1. tetragonal zirconium dihydride: PBE magnetic moment 0.00 μB/atom
2. orthorhombic In1 Se4 Ta2 (Imm2): r2SCAN magnetic moment 0.00 μB/atom
3. CsCr2NS2 (P4/mmm): PBE magnetic moment 0.00 μB/atom
4. tetragonal Hg1 Li2 Se4 Sn1 (I-4): HSE06 magnetic moment 0.00 μB/atom